| crystal | symmetry | system | theory | result |
|---|---|---|---|---|
| monoclinic Li<sub>4</sub>FePo<sub>3</sub>O<sub>12</sub> | P2 | - | DFT-r2SCAN | main component V<sub>zz</sub> of the EFG tensor at Fe -1.88 ×10²¹ V/m²; asymmetry parameter of the electric field gradient at Fe 0.33 |
| orthorhombic Cs<sub>2</sub>Ni<sub>3</sub>Se<sub>4</sub> | Fmmm | at 300 K | r2SCAN+rVV10 | median heat-carrier MFP 19 nm; median speed of heat-carrying phonons 1.6 km s⁻¹; median τ<sub>ph</sub> (heat carriers) 11 ps |